Simulation summary

Within r2SCAN+U+rVV10, KPbVBr₆ (P-31c) is found to have a depth of the opposite-spin VBM below the overall VBM of 0.38 eV and an absolute difference between majority- and minority-spin CBM energies of 1.31 eV.
Within r²SCAN, Y₅Zr₃Ni₁₆As₁₂ (P-62m) is found to have a theoretical E_gap of 0.00 eV.
Within r2SCAN+U+rVV10, Mn3CrO8 (R-3m) is found to have a μ_0M of 1.02 T.
Within r²SCAN, InGa₂P₃ (I-4m2) is found to have an atomic volume of 22.0 Å^3/atom.
Within Boltzmann equation in PET-OMat, on a structure that the potential relaxed and DFT didn't, with Lu's mass set to 88.9, LuV(BO₃)₂ (R-3) (temperature: 300, grain: 50, mass of: Lu, mass: 88.9) (remark: without scattering by spins) is found to have a MLIP-BTE ⟨κ_l⟩ at 300 K with one element assigned a different mass of 10.65 W/m·K, a largest eigenvalue of the κ_l tensor at 300 K (Peierls–Boltzmann equation, machine-learned force field, mass of one species rescaled) of 10.89 W/m·K, a Boltzmann-transport lattice thermal conductivity κ_l along the poorest-conducting direction at 300 K from a machine-learned force field after mass substitution on one element of 10.17 W/m·K, a MLIP-BTE phonon thermal conductivity anisotropy factor (highest/lowest direction) at 300 K with one element's atomic mass modified of 1.07, a mean lattice thermal conductivity κ_l at 300 K from Boltzmann transport using an ML potential, with all elements monoisotopic and one assigned a different mass of 10.75 W/m·K and an a-axis phonon thermal conductivity κ_ph at T = 300 K (Boltzmann transport, machine-learned force field, one element's mass artificially changed) of 10.89 W/m·K.
melt-quenched amorphous Hf₂₅.₈Ti₄.₄La₃.₇O₆₆ was studied in r2SCAN+rVV10 (remark: a learned potential made the glass; this method failed its lab check; its conductivities tend to be low), where its κ_AF(100 K) equals 0.406 W/m·K, its κ_AF(150 K) equals 0.564 W/m·K, its κ_AF(200 K) equals 0.685 W/m·K, its κ_AF(250 K) equals 0.773 W/m·K, its κ_AF(400 K) equals 0.917 W/m·K and its κ_AF(500 K) equals 0.962 W/m·K.
Sc₂HfNb₃N₆ (C2/m) was studied in r²SCAN, where its Fermi-level DOS including spin-orbit effects equals 0.30 per eV per atom and its cohesive energy per atom with spin-orbit coupling (SOC) equals 6.84 eV atom⁻¹.
a NaAuIn₂(010) slab (Cmcm) (terminated by Na over 2 In) was studied in r²SCAN, where its outward shift δz of outer Na atoms with respect to mid-slab equals 0.01 angstrom.
SrCo3O4 (Cmmm) was studied in r2SCAN+rVV10, where its net magnetization equals 1.00 μB per atom.
Within r2SCAN+rVV10 shifted to the HSE06 gap, KPrGeSe4 (P21) (remark: 4f levels left out) is found to have a theoretical absorption edge offset above E_g of 0.22 eV, a direct absorption onset at α = 10 μm⁻¹ of 3.31 eV, a coefficient of direct absorption for 589 nm light of 0.00 per μm and an ideal solar cell efficiency for a 0.5 μm thick absorber with direct absorption only of 8.4 %.
Within r²SCAN, La3ScIn2 (Ibam) is found to have an average Bader charge of La of 1.03 e, an average Bader charge of Sc of 1.08 e and an average Bader charge of In of -2.08 e.
C11H11NO3S2 (P-1) was studied in r2SCAN+rVV10, where its hull distance equals 328 meV/atom, its cohesive energy equals 4.75 eV atom⁻¹ and its volumetric mass density equals 1.58 g/cm³.
SrPo (Fm-3m) was studied in r2SCAN+rVV10 and r2SCAN, where its electron–LO-phonon coupling constant α_e equals 1.21, its electron polaron binding energy equals 22 meV, its conduction-band polaron mass equals 0.44 m_e, its dimensionless Fröhlich hole–phonon coupling constant equals 1.32, its hole-polaron binding energy E_b equals 24 meV and its polaron-renormalized hole effective mass equals 0.71 m_e.
Within r²SCAN, Ca₅Pd₂Au₂ (Cmce) is found to have a width of the photon-energy range with hyperbolic dispersion of 0.00 eV and a mean imaginary part of the interband dielectric function from 800 to 2500 nm of 32.
Within r²SCAN, Ni₂Zn (C2/m) is found to have an average Bader charge of Ni of -0.13 e and an average Bader charge of Zn of 0.25 e.
CuNpO₄ (P2₁/c) was studied in r²SCAN, where its atomic volume equals 12.9 Å^3/atom.